Ta$_2$AlC MAX phase, Au on the Al site (Au$_\text{Al}$), substituted fraction x = 1/8
functional: DFT-HSE06
density of states within about 0.4 eV of the Fermi level: 0.291 states/eV per atom

monoclinic Sc$_4$AsSeS$_2$ in P2/m, #10
functional: DFT-r2SCAN
states at the Fermi level: 0.46 per eV per atom

orthorhombic V$_{12}$MoSi$_3$ in Pmmm, #47
functional: DFT-r2SCAN
interband ε2 (0.5 eV): 138
interband ε2 (0.75 eV): 86
interband ε2 (1 eV): 68
interband ε2 (1.25 eV): 52
interband ε2 (1.5 eV): 43
interband ε2 (2 eV): 28

TlIn16Se7S16 in Pmm2, (110) surface
functional: DFT-r2SCAN
remark: may be polar
surface energy: 0.38 J/m²

monoclinic PtSiP in P2$_1$, #4
functional: r2SCAN shifted to the HSE06 gap
refractive index at long wavelengths: 4.34
electronic permittivity: 18.8
refractive index at 589 nm: 4.71
birefringence at long wavelengths: 0.411
birefringence at 589 nm: 0.523
onset of direct absorption at 1 per μm: 1.05 eV

triclinic gold(I,III) chloride (AuCl$_2$) in P$\bar{1}$, #2
functional: r2SCAN+rVV10 shifted to the HSE06 gap
refractive index at 589 nm (at 26° from a): 2.65
refractive index at 589 nm (at 12° from b): 2.18
refractive index at 589 nm (at 9° from c): 3.54

tetragonal Ir$_2$HfAl in P4/mmm, #123
functional: DFT-r2SCAN
nearest neighbours (Ir–Al): 2.62 Å
nearest neighbours (Ir–Hf): 2.83 Å

antifluorite diberyllium boride
functional: HSE06+D3
lattice constant a: 4.499 Å
experimental value: a = 4.663 Å (anti-fluorite, 298 K)

rhombohedral InHf$_2$(PO$_4$)$_3$ in R$\bar{3}$c, #167
functional: DFT-r2SCAN
computed least direct gap with spin-orbit coupling: 4.80 eV

orthorhombic Au$_3$In$_4$Sb$_2$ in Immm, #71, (010) facet, 7.0 Å thick
functional: DFT-r2SCAN
remark: doubtful: the cell's symmetry or starting geometry may have kept it from a lower structure
surface energy: 0.49 J/m²

monoclinic Y$_2$ScZr$_3$N$_6$ in C2/m, #12
functional: DFT-r2SCAN
energy of formation: -2.00 eV per atom

Pb4Gd3BiO14 in R-3m
functional: r2SCAN shifted to the HSE06 gap
refractive index at long wavelengths: 2.25
electronic permittivity: 5.07
refractive index at 589 nm: 2.36
birefringence at long wavelengths: 0.002
birefringence at 589 nm: 0.002
onset of direct absorption at 1 per μm: 3.27 eV

orthorhombic CsAuHfS$_3$ in Cmcm, #63
functional: HSEsol
energy of formation: -1.26 eV per atom

Rh3CuIn2 in P4/mmm
functional: DFT-r2SCAN
states at the Fermi level: 0.49 per eV per atom

huntite-type neodymium ferroborate
functional: r2SCAN+U
remark: 4f levels left out
energy above hull: 15 meV/atom
density: 4.45 g/cm³
net moment without 4f moments: 0.00 μB per formula unit

orthorhombic La$_2$Y$_2$Mg$_2$AlGa in Pma2, #28, m/n superlattice, m = 2, n = 2
functional: DFT-r2SCAN
energy of formation: -0.34 eV per atom